Computed values

Ca3Mg5Zn10 (space group Cc) by r2SCAN → conventional cell volume 1371 Å³, number of formula units Z 4, volume per atom 19.04 Å³
Cs2TlSrBr5 (space group P2_1/m) by r2SCAN+rVV10 → conventional cell volume (Z = 2) 689.4 Å³
Mg13In3 (space group Amm2) by r2SCAN → conventional cell volume (32 atoms) 726.1 Å³
ordered Ge0.75Si0.25 (space group R3m) by GFN1-xTB (tight binding) → conventional cell volume (hexagonal axes, 12 atoms) 284.8 Å³, volume per atom 23.73 Å³